BiInLa6 (No. 123); DFT (r2SCAN); CIE 1976 lightness: 82; a* (CIELAB colour): 2; yellowness (b*): 7; C* (CIELAB color): 7
Al3CuCa3Ge2 (No. 189); DFT (r2SCAN); CIE 1976 lightness: 80; a* (CIELAB colour): 0.00; yellowness (b*): 3; C* (CIELAB color): 3
Al4Pd2MgSc (No. 38); DFT (r2SCAN); CIE 1976 lightness: 79; a* (CIELAB colour): 1; yellowness (b*): -2; C* (CIELAB color): 2
InY6Te5 (No. 12); r2SCAN+rVV10; CIE 1976 lightness: 66; a* (CIELAB colour): -3; yellowness (b*): 12; C* (CIELAB color): 13
Sn2Y6SbTe3 (No. 12); r2SCAN+rVV10; CIE 1976 lightness: 67; a* (CIELAB colour): 0.00; yellowness (b*): 3; C* (CIELAB color): 3
NaCaNi (P-3m1); DFT (r2SCAN); CIE 1976 lightness: 75; a* (CIELAB colour): 4; yellowness (b*): 5; C* (CIELAB color): 7
AlAgV (No. 129); DFT (r2SCAN); CIE 1976 lightness: 77; a* (CIELAB colour): 2; yellowness (b*): 0.00; C* (CIELAB color): 2
V2CrCoIr2Al2 (P-4m2); DFT (r2SCAN); CIE 1976 lightness: 78; a* (CIELAB colour): 0.00; yellowness (b*): -7; C* (CIELAB color): 7